DFT results

- CaB4S7 [Pmn21], at 600 K: r²SCAN cubic anharmonic force as a percentage of the harmonic force at classical thermal displacements 18, four-phonon share of heat-carrying phonon scattering in per cent 19, tunnelling contribution as a percentage of thermal conductivity 33